{"formula": "RuNi₂", "sg": "C2/m", "xc": "DFT-r2SCAN", "resistivity × MFP, worst axis [×10⁻¹⁶ Ω m²]": 10.0, "spin polarization of the current [%]": -4}
{"formula": "AlFeCu₂O₄ (112̄0) surface", "sg": "P3̄m1", "case": "5.6 Å slab", "xc": "DFT-PBEsol", "remark": "doubtful", "surface ionization energy [eV]": 4.59}
{"formula": "Sr3AlP3", "sg": "Cmce", "case": "O on P's site, site 8f at 0 0.21 0.4, in the growth that favours it most", "xc": "r2SCAN+rVV10 with HSE06 band edges", "remark": "further charges may be stable", "ΔH_f (E_F = E_VBM + E_g/2) [eV]": 0.66}
{"formula": "SnAuBa", "sg": "P6₃/mmc", "xc": "DFT-HSE06", "N(E) within ~0.2 eV of E_F [states/eV per atom]": 0.867}
{"formula": "Fm-3m YSb(100) on I4/mmm Ba2PbO4(001)", "xc": "r2SCAN+rVV10 with HSE06 band edges", "remark": "this method failed a lab check: a barrier's change between two metals on one substrate", "n-type SBH [eV]": -0.03, "p-type SBH [eV]": 2.44}
{"formula": "Sn₃Au₄MgSr₂", "sg": "P4̄m2", "xc": "DFT-r2SCAN", "interband contribution to ε_2 at 3 eV": 10, "interband contribution to ε_2 at 5 eV": 5.7}
{"formula": "3C-Ag (100)/cubic FeSi (100) interface", "xc": "r2SCAN+rVV10", "shortest nearest-neighbour distance across the interface [Å]": 2.45, "interfacial dipole shift [eV]": -0.381}
{"formula": "SrCaF4", "sg": "R-3m", "case": "Sr vacancy", "xc": "r2SCAN with HSE06 band edges", "remark": "further charges may be stable", "ZPL energy for electron capture by the -1 charge state [eV]": 7.19, "reorganization energy for electron capture by the q = -1 defect [eV]": 3.61, "average phonon energy ⟨ħω⟩ for electron trapping at a defect of charge -1 [meV]": 46, "lower bound on the Huang–Rhys factor S for electron capture in charge state -1": 79.0, "classical barrier height E_b for radiationless electron capture at defect charge -1 [eV]": 0.89, "luminescence band maximum for radiative capture of an electron by the defect with charge -1 [eV]": 3.58}